orthorhombic perovskite BaTiO3, +1.5% shear deformation between [010] and [100] | PET-OMat-S (machine-learned potential) | E(ε) − E(0) 0.999 meV atom⁻¹ | tangential stress 1.574 GPa
hexagonal Sc6RuTe2 (P-62m, hexagonal), under uniaxial strain of -0.75% in the [1-100] direction | MACE-MPA-0 (machine-learned potential) | E(ε) − E(0) 0.219 meV atom⁻¹ | uniaxial tensile stress (negative in compression) -0.420 GPa
epsilon-MoO3, +1.5% biaxial strain parallel to (001) | r²SCAN+rVV10 | E(ε) − E(0) 3.704 meV atom⁻¹ | average in-plane stress (σ_xx + σ_yy)/2 (tensile > 0) 3.134 GPa
tetragonal Cs5AgCl4 (I4/mmm, tetragonal), under uniaxial strain of +0.8% in the [001] direction | r²SCAN+SOC | E(ε) − E(0) 0.240 meV atom⁻¹ | uniaxial tensile stress (negative in compression) 0.210 GPa
orthorhombic ordered Sc0.6In0.4N (Immm, orthorhombic), +1.5% biaxial strain parallel to (100) | r2SCAN | E(ε) − E(0) 7.194 meV atom⁻¹ | average in-plane stress (σ_xx + σ_yy)/2 (tensile > 0) 6.316 GPa
rock salt KBr, under uniaxial strain of +1.5% in the [111] direction | PET-MAD-S 1.6+D3(BJ) (machine-learned potential) | E(ε) − E(0) 0.410 meV atom⁻¹ | uniaxial tensile stress (negative in compression) 0.246 GPa
orthorhombic IrAsTe (Pmn21, orthorhombic), -1% biaxial strain parallel to (100) | optB86b-vdW | E(ε) − E(0) 3.169 meV atom⁻¹ | average in-plane stress (σ_xx + σ_yy)/2 (tensile > 0) -2.511 GPa
TiSe (Pnma), -3.6% biaxial strain in the (001) plane | SevenNet-0 (machine-learned potential) | E(ε) − E(0) 18.30 meV atom⁻¹ | average in-plane stress (σ_xx + σ_yy)/2 (tensile > 0) -4.673 GPa
L12 CrNi3, under uniaxial strain of +2% in the [001] direction | HSE06 (remark: doubtful) | E(ε) − E(0) 3.003 meV atom⁻¹ | uniaxial tensile stress (negative in compression) 1.042 GPa
In4Al3P6Sb (Cm), +4.5% shear strain between [001] and [010] | r2SCAN | E(ε) − E(0) 7.190 meV atom⁻¹ | tangential stress 2.090 GPa
Mg3ZnO4 (Pmmm), -1% uniaxial strain along [010] | LDA | E(ε) − E(0) 0.822 meV atom⁻¹ | uniaxial tensile stress (negative in compression) -2.731 GPa
triclinic V3Mn2ReCo3Pt3 (P-1, triclinic), -1.5% biaxial strain parallel to (100) | PET-OMat-S (machine-learned potential) | E(ε) − E(0) 7.280 meV atom⁻¹ | average in-plane stress (σ_xx + σ_yy)/2 (tensile > 0) -6.698 GPa
trigonal In5GaP5As (P3m1, trigonal), +2% biaxial strain parallel to (11-20) | r²SCAN+SOC | E(ε) − E(0) 8.491 meV atom⁻¹ | average in-plane stress (σ_xx + σ_yy)/2 (tensile > 0) 2.650 GPa
CuNbO3 (C2/m), +3% uniaxial strain along [100] | r2SCAN | E(ε) − E(0) 2.596 meV atom⁻¹ | uniaxial tensile stress (negative in compression) 2.329 GPa
monoclinic ordered Ga0.25Al0.75N (Cm, monoclinic), -1.5% biaxial strain parallel to (001) | PBEsol | E(ε) − E(0) 6.166 meV atom⁻¹ | average in-plane stress (σ_xx + σ_yy)/2 (tensile > 0) -5.998 GPa
NiAs-type SnCu, -1.2% biaxial strain parallel to (10-10) | HSE03 | E(ε) − E(0) 2.415 meV atom⁻¹ | average in-plane stress (σ_xx + σ_yy)/2 (tensile > 0) -1.673 GPa
SrMgAl4 (P6/mmm), -2% uniaxial strain along [11-20] | SCAN (remark: doubtful: the k-mesh, or the interpolation on it, may be too coarse) | E(ε) − E(0) 0.871 meV atom⁻¹ | uniaxial tensile stress (negative in compression) -1.433 GPa
Ag2HgGeTe4 (I-42m), +1.5% biaxial strain in the (100) plane | PBEsol+D3(BJ) | E(ε) − E(0) 1.607 meV atom⁻¹ | average in-plane stress (σ_xx + σ_yy)/2 (tensile > 0) 0.600 GPa
HfTaS2Se2, atomically thin sheet, +4.8% in-plane biaxial strain | PET-OMat-S (machine-learned potential) | E(ε) − E(0) 42.65 meV atom⁻¹ | mean in-plane stress (σ_xx + σ_yy)/2 (negative in compression) 3.527 N/m
tetragonal Si5C3Ge2 (I-4m2, tetragonal), +0.8% biaxial strain parallel to (001) | PBEsol (remark: doubtful) | E(ε) − E(0) 0.862 meV atom⁻¹
tetragonal AlNbO4 (I-4m2, tetragonal), +2% biaxial strain parallel to (001) | r2SCAN | E(ε) − E(0) 9.419 meV atom⁻¹ | average in-plane stress (σ_xx + σ_yy)/2 (tensile > 0) 6.728 GPa
monoclinic Cs2RbTlPd2S4 (Cm, monoclinic), +3.38% shear deformation between [001] and [010] | PBEsol | E(ε) − E(0) 2.304 meV atom⁻¹ | tangential stress 0.810 GPa
tetragonal Fe3CoMnNi (P4mm, tetragonal), -0.8% biaxial strain parallel to (001) | PET-OMat-S (machine-learned potential) | E(ε) − E(0) 0.466 meV atom⁻¹ | average in-plane stress (σ_xx + σ_yy)/2 (tensile > 0) -0.795 GPa
orthorhombic SeO2 (P212121, orthorhombic), +3.6% shear deformation between [100] and [001] | rev-vdW-DF2 | E(ε) − E(0) 1.034 meV atom⁻¹ | tangential stress 0.621 GPa